Task: estimate the r²SCAN result for monoclinic MnFe₂SnC in C2/m.
Answer: ρλ product along the least favorable axis 45.1 ×10⁻¹⁶ Ω m²